First-principles data

| crystal | space group | case | functional | remark | result |
|---|---|---|---|---|---|
| hexagonal close-packed Lu | - | at 2 GPa | DFT-PBE | doubtful | mean Fermi velocity ⟨vF⟩ 3.055 10⁵ m/s |
| β′-AuZn | - | - | DFT (r2SCAN) | doubtful | mean Fermi velocity ⟨vF⟩ 16.86 10⁵ m/s |
| hexagonal close-packed Zr | - | +2.4% uniaxial strain along [11-20], other dimensions held | PW91 | doubtful | mean Fermi velocity ⟨vF⟩ 2.855 10⁵ m/s |
| L12 Ni3Ge | - | +2.4% uniaxial strain along [111], other dimensions held | DFT-PBEsol | - | mean Fermi velocity ⟨vF⟩ 1.610 10⁵ m/s; isotropically averaged Drude plasma energy 1.711 eV; ħω_p,ab 1.726 eV; c-axis Drude plasma frequency 1.679 eV; ρ × λ (directional average) 26.44 10⁻¹⁶ Ω m²; basal-plane ρλ 25.77 10⁻¹⁶ Ω m² |
| VNbC | P3m1 | on the lattice of TaNbC | AM05 | doubtful | mean Fermi velocity ⟨vF⟩ 2.071 10⁵ m/s |
| hexagonal AgGa | P-6m2 | - | PBE+D3(BJ) | - | mean Fermi velocity ⟨vF⟩ 11.61 10⁵ m/s; isotropically averaged Drude plasma energy 7.722 eV; ħω_p,ab 7.693 eV; c-axis Drude plasma frequency 7.780 eV; ρ × λ (directional average) 10.43 10⁻¹⁶ Ω m²; basal-plane ρλ 10.38 10⁻¹⁶ Ω m² |
| trigonal AuCu2In | P3m1 | - | DFT-PBEsol | doubtful | mean Fermi velocity ⟨vF⟩ 8.827 10⁵ m/s |
| MgGeP2 | P3m1 | - | DFT-PBEsol | - | mean Fermi velocity ⟨vF⟩ 2.685 10⁵ m/s |